First-principles data

According to r²SCAN+rVV10, CdHg$_3$S$_4$ [I$\bar{4}$2m] has a total spin moment of 0.00 μB/formula unit.